Calculated properties

When the Ag (110)/As₂Se₃ (010) contact is calculated with r2SCAN+rVV10 with HSE06 band edges (remark: this method failed a lab check: a barrier's change between two metals on one substrate), the electron barrier is 0.862 eV and the hole barrier is 1.10 eV.
When amorphous Al2Be2O5 on monolayer MoS2 is calculated with r2SCAN with hybrid band edges (remark: a learned potential made the glass; this method failed its lab check), the electron barrier is 2.913 eV and the hole barrier is 2.667 eV.